DFT results

Q: What does PBEsol give for AuC2N3 in Cmcm?
A: The formation enthalpy is 0.40 eV per atom.

Task: estimate the PET-OMat-S (machine-learned potential) result for TaV2Ni6Hg3 in Cmmm.
Answer: formation enthalpy 0.00 eV per atom

Q: What does r2SCAN+rVV10 give for Rb$_2$TlTeSe in #11?
A: The formation enthalpy is -0.94 eV per atom.

Q: What does r2SCAN give for Pd$_4$ZnIn$_3$ in #123?
A: The formation enthalpy is -0.56 eV per atom.

Q: What does r2SCAN give for CdRuTeO6 in P-31c?
A: The formation enthalpy is -1.18 eV per atom.

Task: estimate the r2SCAN result for CsCm(SeO$_4$)$_2$ in #147.
Answer: formation enthalpy -1.62 eV per atom

Task: estimate the r2SCAN result for Nd2Ir7 in R-3m.
Answer: formation enthalpy -0.50 eV per atom

Task: estimate the LDA result for Sb$_4$S$_2$Se$_3$Te in #6 (remark: doubtful: it includes the strain energy of another functional's geometry).
Answer: formation enthalpy -0.24 eV per atom

Q: What does r2SCAN give for KCo$_2$Ge$_2$ in #139?
A: The formation enthalpy is 0.01 eV per atom.

Q: What does WC give for MgCd$_2$Zn$_2$Se$_5$ in #44?
A: The formation enthalpy is -0.71 eV per atom.

Task: estimate the r2SCAN+U result for BaNiRuO$_6$ in #5.
Answer: formation enthalpy -1.47 eV per atom

Task: estimate the r2SCAN+rVV10 result for Mn$_2$VS$_3$ in #57.
Answer: formation enthalpy -1.18 eV per atom

Q: What does r2SCAN give for Nb2InC MAX phase in P63/mmc?
A: The formation enthalpy is -0.53 eV per atom.

Q: What does PBEsol+D3(BJ) give for Cd$_2$Sn$_2$PSb$_3$ in #5 (remark: doubtful: it includes the strain energy of another functional's geometry)?
A: The formation enthalpy is 0.07 eV per atom.

Q: What does r2SCAN give for ScTc2 in P63/mmc?
A: The formation enthalpy is -0.31 eV per atom.

Q: What does vdW-DF2 give for PbSn$_4$Se$_5$ in #166?
A: The formation enthalpy is -0.51 eV per atom.